Calculated properties

triclinic ordered Hf1.5Zr0.5NbVN4 (space group #1)
functional: HSE06 hybrid DFT
cell volume (16 atoms): 173.5 Å³
volume per atom: 10.84 Å³

Cs2AgCuTe2 (space group Amm2)
functional: MACE-MPA-0 (machine-learned potential)
cell volume V: 446.3 Å³
number of formula units Z: 2

triclinic MgAg5Au4 (space group #2)
functional: r2SCAN meta-GGA
unit-cell volume: 173.5 Å³
number of formula units Z: 1

monoclinic V6Pd3NiAg2 (space group #12)
functional: DFT (PBEsol)
unit cell volume: 327.3 Å³
number of formula units Z: 2

monoclinic PdPt2Ni12 (space group #12)
functional: DFT (PBE)
volume of the unit cell: 362.8 Å³
number of atoms in the cell: 30

rhombohedral PbHgZn3S5 (space group #160)
functional: SevenNet-l3i5+D3(BJ) (machine-learned potential)
unit cell volume (hexagonal axes): 692.8 Å³
number of formula units Z: 3

eta-TiNi3 (space group #194)
functional: PET-OMat-S (machine-learned potential)
unit cell volume: 186.5 Å³
number of atoms in the cell: 16

hexagonal Ta3Mn3Sn2 (space group #187)
functional: AM05
unit-cell volume (8 atoms): 129.0 Å³

tetragonal CsLiZnTe2 (space group #119)
functional: DFT (PBEsol)
unit-cell volume (10 atoms): 300.8 Å³
volume per atom: 30.08 Å³

orthorhombic TiCoIr (space group #74)
functional: DFT (PBEsol)
conventional cell volume (12 atoms): 163.3 Å³

A15 niobium-three-tin
functional: PET-OMAD-S (machine-learned potential)
cell volume (Z = 2): 145.4 Å³

monoclinic Hf3Zr2N4 (space group #12)
functional: SevenNet-l3i5 (machine-learned potential)
volume of the unit cell (Z = 2): 237.4 Å³

trigonal GaAl2NSb2 (space group #156)
functional: DFT (PBE)
conventional cell volume (6 atoms): 138.6 Å³

orthorhombic TaZr2CN2 (space group #44)
functional: PET-OMAD-S (machine-learned potential)
unit cell volume: 138.6 Å³
number of formula units Z: 2
volume per atom: 11.55 Å³

orthorhombic MnFe4Co3 (space group #35)
functional: DFT (PBE)
unit cell volume (16 atoms): 182.4 Å³
volume per atom: 11.40 Å³

rhombohedral Cd4PbS4Se (space group #160)
functional: DFT (PBEsol)
cell volume V (hexagonal axes, 30 atoms): 813.2 Å³
volume per atom: 27.11 Å³

tetragonal InGa2N3 (space group #119)
functional: DFT (PBEsol)
volume of the conventional unit cell (Z = 2): 151.9 Å³

rhombohedral As4Te3 (space group #166)
functional: rev-vdW-DF2
unit cell volume (hexagonal axes, 42 atoms): 1096 Å³

trigonal Pb3MgTa2O9 (space group #156)
functional: r2SCAN meta-GGA
unit-cell volume: 199.2 Å³
number of atoms in the cell: 15

orthorhombic Y3Ag (space group #62)
functional: r2SCAN meta-GGA
volume of the conventional unit cell (16 atoms): 465.6 Å³
volume per atom: 29.10 Å³

monoclinic GaInN2 (space group #12)
functional: AM05
volume of the unit cell: 179.5 Å³
number of formula units Z: 4

Ni4Pd (space group Immm)
functional: EAM (force field)
unit cell volume: 118.2 Å³
number of atoms in the cell: 10

Ba2Au3Pb4As (space group P-4m2)
functional: PET-MAD-S 1.6 (machine-learned potential)
unit-cell volume (10 atoms): 294.6 Å³

rhombohedral ZrVN2 (space group #166)
functional: MACE-MPA-0 (machine-learned potential)
unit cell volume (hexagonal axes): 124.7 Å³
number of atoms in the cell: 12
volume per atom: 10.39 Å³